## Ge3 Sc2 Y3 (P6₃/mcm)
r2SCAN meta-GGA results
nearest neighbours (Y–Ge): 2.89 Å
nearest neighbours (Sc–Ge): 2.98 Å